| compound | space group | case | functional | remark | result |
|---|---|---|---|---|---|
| H<sub>4</sub>HgK<sub>2</sub>Zn (110) | I-42m | - | r2SCAN meta-GGA | perhaps lowered by a distortion | specific surface energy 0.1 J m-2 |
| CrCu<sub>2</sub>Na<sub>2</sub>Te<sub>4</sub> | C2/m | - | r2SCAN meta-GGA | - | magnitude of the Cr spin magnetic moment with spin-orbit coupling 3.22 μB |
| S<sub>2</sub>Se<sub>2</sub>SnZr | Pm | - | r2SCAN+rVV10 | - | min. optical phonon freq. at Γ (imag. as negative) 57.44 cm⁻¹ |
| C<sub>8</sub>H<sub>6</sub>EuNO<sub>8</sub> | P-1 | - | r2SCAN+rVV10 | - | calculated smallest direct gap 0.50 eV |
| P-4m2 CdZnTe2(100) [zincblende (110)] on P-4m2 Si3Ge(112) [diamond structure (110)] | - | - | r2SCAN+rVV10 | - | interface separation energy 1.22 J m-2; shortest nearest-neighbour distance across the interface 2.35 Å; interface dipole potential -0.52 eV |
| AuY | Cmcm | - | PET-OMat-S (machine-learned potential) | - | bulk elastic modulus 80 GPa |
| LaSeS | I4/mmm | - | r2SCAN meta-GGA | metallic, and in good metals electrons carry most of the heat | B/G 2.02; speed of longitudinal sound waves 4.75 km s⁻¹; shear wave velocity 2.59 km s⁻¹; average elastic wave velocity v<sub>m</sub> 2.89 km s⁻¹; characteristic Debye temperature Θ 298 K; κ<sub>min</sub> 0.66 W/(m K) |
| TiFe6Ge | P4/mmm | - | r2SCAN meta-GGA | - | logarithmic volume derivative of the magnetic moment 0.96; bulk modulus 145 GPa |
| BaSrMgMoO6 | F-43m | - | r2SCAN meta-GGA | - | density ρ 5.718 g cm⁻³; avg. NN distance r<sub>NN</sub> 2.118 Å; unit-cell parameter a 8.002 Å; mean separation ⟨d⟩ between barium and its 12 closest neighbors 2.830 Å; mean separation ⟨d⟩ between strontium and its 12 closest neighbors 2.830 Å |
| HoK<sub>3</sub>O<sub>8</sub>P<sub>2</sub> | P2<sub>1</sub>/m | - | r2SCAN meta-GGA | - | root mean square displacement (RMSD) of P along the crystallographic a axis at 298 K 0.077 Å; rms displacement u<sub>rms</sub> of P along [010] at T = 298 K 0.074 Å; u<sub>rms</sub>,∥c(P, 298 K) 0.070 Å; root mean square displacement (RMSD) of O along the crystallographic a axis at 298 K 0.107 Å; rms displacement u<sub>rms</sub> of O along [010] at T = 298 K 0.107 Å; u<sub>rms</sub>,∥c(O, 298 K) 0.096 Å |
| HfS<sub>5</sub>Y<sub>2</sub> | Pnma | 600 K | r2SCAN meta-GGA | - | frequency at 50% cumulative lattice thermal conductivity for 100 nm grains 56 cm⁻¹; frequency at 90% cumulative lattice thermal conductivity for 100 nm grains 151 cm⁻¹ |
| Ir<sub>2</sub>LaO<sub>2</sub>P<sub>2</sub>Y | P4mm | - | r2SCAN meta-GGA | - | CIELAB lightness L* 64; a* value -2; CIELAB b* (+ yellow, − blue) -7; C* 8 |
| Pt<sub>2</sub>SbSn | Pmmn | - | r2SCAN meta-GGA | - | E<sub>f</sub> -0.5 eV atom⁻¹ |
| Cd3BeTe4 | I-42m | - | r2SCAN+rVV10 | - | pressure coefficient dω/dp of the highest optical phonon 16.0 cm-1/GPa; Grüneisen parameter γ<sub>i</sub> of the highest-wavenumber mode 1.78; minimum mode Grüneisen parameter for frequencies at or above 50 cm-1 -0.4; bulk modulus 47 GPa |
| ordered Cd<sub>0.8</sub>Zn<sub>0.2</sub>S | R3m | CB electrons | r2SCAN + SOC | - | peak thermoelectric power factor per relaxation time at 300 K 1.6 ×10¹⁰ W/(m K² s); peak thermoelectric power factor per relaxation time at 600 K 4.4 ×10¹⁰ W/(m K² s); peak thermoelectric power factor per relaxation time at 900 K 7.9 ×10¹⁰ W/(m K² s) |
| Bi<sub>2</sub>NiRuZr<sub>2</sub> | I-42d | - | r2SCAN + SOC | The undoped crystal's own electrons and holes change the coefficient by 10 μV/K or more up to 10¹⁸ per cm³ at 600 K and up to 10¹⁹ at 900 K, and the second set's often at heavier doping and lower temperature too. Those values, of which some even have their sign reversed, hang on the gap, and on giving electrons and holes the same relaxation time. HSE06 gives these bands a gap of 0.67 eV | undoped a-axis Seebeck coefficient at 300 K -124 uV/K; undoped a-axis Seebeck coefficient at 600 K -94 uV/K; undoped a-axis Seebeck coefficient at 900 K -93 uV/K; thermoelectric power of the undoped crystal parallel to the c axis at 300 K 330 uV/K; thermoelectric power of the undoped crystal parallel to the c axis at 600 K 152 uV/K; thermoelectric power of the undoped crystal parallel to the c axis at 900 K 79 uV/K |
| AuGa<sub>2</sub>Ni<sub>2</sub> | P4/mbm | - | r2SCAN meta-GGA | - | orbital-resolved DOS at E<sub>F</sub> for Ni 3d (eV⁻¹ per Ni atom) 0.57; orbital-resolved DOS at E<sub>F</sub> for Au 5d (eV⁻¹ per Au atom) 0.077; orbital-resolved DOS at E<sub>F</sub> for Ga 4s (eV⁻¹ per Ga atom) 0.037; orbital-resolved DOS at E<sub>F</sub> for Ga 4p (eV⁻¹ per Ga atom) 0.26 |
| Be<sub>2</sub>MgP<sub>2</sub> | P-3m1 | - | r2SCAN + SOC | The undoped crystal's own electrons and holes change the coefficient by 10 μV/K or more up to 10¹⁸ per cm³ at 900 K, and the second set's often at heavier doping and lower temperature too. Those values hang on the gap, and on giving electrons and holes the same relaxation time. r2SCAN usually makes a gap too narrow. HSE06 gives these bands a gap of 1.26 eV | Seebeck coefficient α at 600 K without doping -325 uV/K; Seebeck coefficient α at 900 K without doping -216 uV/K |
| CoIrLaV<sub>2</sub> | Cmcm | - | MACE-MPA-0 (machine-learned potential) | doubtful: it relaxed to a cell whose proportions differ from the given one's by over 8% | min. optical phonon freq. at Γ (imag. as negative) 59.59 cm⁻¹ |
| C<sub>17</sub>H<sub>9</sub>Cl<sub>2</sub>NO<sub>3</sub>Pb (11-1) | P-1 | outermost layer H (out of C<sub>2</sub>HCl), subsurface C, 2 H, 2 C, 2 C, OH, C<sub>2</sub>Cl (out of C<sub>2</sub>HCl) and Cl, from the bulk band edges | HSE06 hybrid DFT | - | surface electron affinity 4.0 eV |
| Sr2AcBiO6 | P21/c | - | r2SCAN shifted to the HSE06 gap | - | long-wavelength index of refraction 1.99; clamped-ion dielectric permittivity ε(∞) 3.95; n(589 nm) 2.05; zero-frequency electronic birefringence Δn(0) 0.030; Δn(589 nm) 0.034; V-number 22 |
| Hf<sub>3</sub>Mo<sub>2</sub>Pd | P4/mmm | - | BLYP | - | calculated band gap 0.0 eV |
| La<sub>3</sub>O<sub>6</sub>Y | R-3 | holes | r2SCAN + SOC | The holes are so heavy that they may hop rather than move in bands, which the calculation assumes | peak thermoelectric power factor per relaxation time at 300 K 8.3 ×10¹⁰ W/(m K² s); peak thermoelectric power factor per relaxation time at 600 K 8.1 ×10¹⁰ W/(m K² s); peak thermoelectric power factor per relaxation time at 900 K 8.1 ×10¹⁰ W/(m K² s) |
| InLi<sub>5</sub>O<sub>4</sub> | P2/m | - | MS-PBEl | - | harmonic average of the effective mass of holes over crystal directions 1.778 m₀ |
| C<sub>7</sub>H<sub>2</sub>Br<sub>2</sub>FN | P2<sub>1</sub>/c | - | r2SCAN+rVV10 shifted to the HSE06 gap | - | refractive index at 589 nm for light polarized at 32° to a 1.55; refractive index at 589 nm for light polarized along b 2.04; principal refractive index at 589 nm (axis inclined 34° to c) 2.13 |
| Si(001)–CoSi<sub>2</sub> interface, with B segregated at the interface | - | - | r2SCAN with HSE06 band edges | this method failed its lab check | barrier height Φ<sub>Bn</sub> 0.81 eV; barrier height Φ<sub>Bp</sub> 0.31 eV |
| BaS3 | P-421m | - | r2SCAN+rVV10 | - | B/G 1.60; speed of longitudinal sound waves 4.42 km s⁻¹; shear wave velocity 2.58 km s⁻¹; average elastic wave velocity v<sub>m</sub> 2.86 km s⁻¹; characteristic Debye temperature Θ 293 K; κ<sub>min</sub> 0.63 W/(m K) |
| Au<sub>4</sub>Ga<sub>4</sub>Sr | P4<sub>2</sub>/nmc | - | r2SCAN meta-GGA | - | E<sub>f</sub> -0.4 eV atom⁻¹ |
| MgSb<sub>2</sub>Sr<sub>2</sub> | Cmc2<sub>1</sub> | holes | HSE06 + SOC | - | peak thermoelectric power factor per relaxation time at 300 K 5.2 ×10¹⁰ W/(m K² s); peak thermoelectric power factor per relaxation time at 600 K 14 ×10¹⁰ W/(m K² s); peak thermoelectric power factor per relaxation time at 900 K 22 ×10¹⁰ W/(m K² s) |
| SrCa4(PO4)3F | P63 | - | r2SCAN meta-GGA | - | u<sub>rms</sub>,∥c(O, 298 K) 0.096 Å; root-mean-square displacement of oxygen perpendicular to the c axis at 298 K 0.102 Å; u<sub>rms</sub>,∥c(F, 298 K) 0.165 Å; root-mean-square displacement of fluorine perpendicular to the c axis at 298 K 0.097 Å |
| Y5Zn2Sb | I4/mcm | - | r2SCAN meta-GGA | - | calculated band gap with SOC 0.00 eV |
| Al<sub>2</sub>NiY | Pnma | - | r2SCAN meta-GGA | - | mean atoms-in-molecules (AIM) charge on Y 1.57 e; mean atoms-in-molecules (AIM) charge on Ni -3.05 e; mean atoms-in-molecules (AIM) charge on Al 0.74 e |